Simulation summary

Within r2SCAN+rVV10, hexagonal Bi₂FeTb₆ [P6̄2m, no. 189] is found to have a mean Bader charge (Tb) of 1.02 e, a mean Bader charge (Fe) of -2.37 e and a mean Bader charge (Bi) of -1.89 e.

monoclinic OSe₂VY [C2/m, no. 12] (external pressure of 10 GPa) was studied in HISS, where its volume equals 16.5 Å³/atom.

HfCoPdIn [P42/mmc] was studied in DFT (PBEsol), where its density equals 11.94 g/cm³ and its mean distance to the nearest neighbour equals 2.747 Å.

Within DFT (PBEsol), trigonal AlSbSi [P3m1, no. 156] (remark: doubtful: the gap is so narrow that the bands may be crossed or inverted) is found to have a calculated band gap of 0.08 eV.

Within PET-OMat-S (machine-learned potential), In4Ga3P3As4 [R3m] is found to have a lowest optical phonon at the zone centre (negative if imaginary) of 28.51 cm⁻¹.

Within r2SCAN meta-GGA, orthorhombic Ca₂GeO₄ [Pnma, no. 62] is found to have a mean Bader charge (Ca) of 1.61 e, a mean Bader charge (Ge) of 2.38 e and a mean Bader charge (O) of -1.40 e.

Within r2SCAN meta-GGA, tetragonal As₂CdCe₂O₂Zn [P4̄m2, no. 115] is found to have a magnetic moment of 0.25 μB/atom.

trigonal MoO₉Sr₃Y₂ [P3̄m1, no. 164] (keeping the Ba₃Y₂MoO₉ lattice) was studied in r2SCAN-L, where its hole mass (harmonic mean over directions) equals 1.446 m_e.

Ni2(OH)3Cl [R-3m] was studied in r2SCAN+U, where its field gradient Vzz (O) equals 10.7 ×10²¹ V/m², its field gradient's asymmetry (O) equals 0.23, its quadrupole coupling size (O) equals 6.64 MHz, its highest NQR line (O) equals 1.97 MHz, its field gradient Vzz (H) equals 4.36 ×10²¹ V/m² and its field gradient's asymmetry (H) equals 0.02.

CaSb2O4 [I4/mmm] was studied in SCAN, where its formation energy equals -1.80 eV/atom.

tetragonal C₄H₆HgN₈ [I4₁/a, no. 88] was studied in r2SCAN+rVV10, where its mean Bader basin volume (Hg) equals 23.6 Å³, its mean Bader basin volume (C) equals 8.3 Å³, its mean Bader basin volume (N) equals 13.4 Å³ and its mean Bader basin volume (H) equals 6.5 Å³.

Within optB88-vdW, monoclinic BaCa₈Sr₄ [C2/m, no. 12] (remark: doubtful: it includes the strain energy of another functional's geometry) is found to have a formation energy of 0.03 eV/atom.

orthorhombic BaIr₂Si₂ [Fddd, no. 70] was studied in r2SCAN meta-GGA, where its reflectance (450 nm) equals 36 %, its reflectance (550 nm) equals 37 %, its reflectance (633 nm) equals 31 % and its reflectance (650 nm) equals 31 %.

orthorhombic AgPt [Pmmn, no. 59] was studied in r2SCAN meta-GGA, where its interband ε2 (3 eV) equals 9.7 and its interband ε2 (5 eV) equals 5.4.

Within r2SCAN meta-GGA, orthorhombic Ca₃Pt₃Zn [Cmcm, no. 63] is found to have a bulk modulus of 78 GPa.

trigonal AsGa₂In₂P₃ [P3m1, no. 156] was studied in DFT (PBEsol), where its lowest optical phonon at the zone centre (negative if imaginary) equals 44.22 cm⁻¹.

AuCTi₂ MAX phase was studied in r2SCAN meta-GGA, where its shear modulus equals 67.2 GPa, its Young's modulus equals 178 GPa, its Poisson ratio equals 0.33, its density equals 9.14 g/cm³, its hydrostatic bulk modulus equals 172 GPa and its universal anisotropy index equals 0.34.

Within HSE06 hybrid DFT, trigonal Br₂Sn [P3̄m1, no. 164] (remark: doubtful: it includes the strain energy of another functional's geometry) is found to have an energy relative to the Pnma structure of 20.98 meV/atom.

Within r2SCAN+rVV10, I41/a CaWO4(001) on Pm-3m LaAlO3(100) is found to have a work of separation of 1.86 J/m², a shortest distance across of 1.82 Å and an interface dipole of 0.345 eV.

the PbSnO₃/Pb₀.₅Ca₀.₅ZrO₃ heterojunction on YInO₃(001) was studied in a dielectric-dependent hybrid + spin-orbit coupling, where its hole barrier from the first layer into the second equals -0.503 eV, its calculated first layer's gap equals 3.071 eV and its calculated second layer's gap equals 4.306 eV.

Within r2SCAN meta-GGA, tetragonal Ce₂F₄Se₂Sr [I4/mmm, no. 139] is found to have a distance to the next valence band of its spin of 1.05 eV.

Within r2SCAN meta-GGA, D03 CoFe₃ [Fm3̄m, no. 225] is found to have a strongest Raman line of 254 cm-1.

Within r2SCAN meta-GGA, tetragonal MnTi₂ [I4/mmm, no. 139] is found to have a magnetisation of 0.30 T and a spin polarisation at Fermi level of 57 %.

triclinic Au₂BaGeS₃Se [P1, no. 1] was studied in r2SCAN+rVV10, where its electron mass (at 8° from a) equals 0.26 m_e, its electron mass (at 7° from [1−1−1]) equals 0.35 m_e and its electron mass (at 5° from [01−1]) equals 0.43 m_e.